Simulation summary

LiCu4PAs2 in P4/mmm by PBEsol => cell volume V 152.5 Å³, number of formula units Z 1, volume per atom 19.07 Å³
SrMnGeO5 in P4_3 by r²SCAN+U => cell volume V 406.4 Å³, number of atoms in the cell 32
Ir3NiCu2 in P4mm by PBEsol => cell volume V (Z = 1) 76.03 Å³
AgCuCrO3 in Pnna by PBE+U => cell volume V (24 atoms) 279.4 Å³
ErBiO3 in Pnma by r2SCAN => cell volume V 306.4 Å³, number of formula units Z 4
Tl2MnSnSe4 in I-42m by r2SCAN => cell volume V 451.2 Å³, number of formula units Z 2
K4I3Cl in Pm-3m by PBE+SOC => cell volume V (8 atoms) 344.5 Å³, volume per atom 43.07 Å³
HgF in I4/mmm by rVV10 => cell volume V (8 atoms) 151.4 Å³